DFT results

B2 VRu (space group Pm-3m) was studied in r2SCAN, where its states at Fermi level equals 0.974 per eV per atom.